When Mn4HgPb (P-6m2) is calculated with MACE-MPA-0 (machine-learned potential) (remark: not the ground state), the volume of the conventional unit cell (Z = 1) is 104.9 Å³ and the volume per atom is 17.48 Å³.